Simulation summary

Ba16HfTi7Se32 (Cm, #8) was studied in HSEsol, where its mean atomic volume equals 30.7 Å3/atom. Ca3Mg3In2Ga (P-62m, #189) was studied in PET-OMat-S (machine-learned potential), where its mean atomic volume equals 26.7 Å3/atom. TaMo3CN (Imm2, #44) was studied in DFT (r2SCAN), where its mean atomic volume equals 12.4 Å3/atom. Sc4Ni2Zn5 (P2/m, #10) was studied in DFT (r2SCAN), where its mean atomic volume equals 16.9 Å3/atom.